thorium disilicide (ThSi2) (P6/mmm) was studied in r²SCAN, where its cell volume (3 atoms) equals 61.23 Å³.